lanthanum palladium germanide La₃Pd₃Ge (Imm2) | r²SCAN | rms electron speed at EF 0.38 ×10⁶ m/s | electron–phonon coupling-weighted log-average phonon energy ħω_log 7.8 meV | α²F(ω)/ω-weighted RMS phonon energy 9.8 meV | electron-phonon coupling constant λ times mean square phonon energy 47 meV² | phonon energy at 50% of the integrated e-ph coupling strength λ 8.3 meV | energy of the highest-frequency phonon mode 28 meV
thorium nickel hydride ThNi₂H₂ (P6/mmm) | PBEsol with spin–orbit coupling | rms electron speed at EF 0.49 ×10⁶ m/s | electron–phonon coupling-weighted log-average phonon energy ħω_log 17 meV | α²F(ω)/ω-weighted RMS phonon energy 51 meV | electron-phonon coupling constant λ times mean square phonon energy 1200 meV² | phonon energy at 50% of the integrated e-ph coupling strength λ 12 meV | energy of the highest-frequency phonon mode 130 meV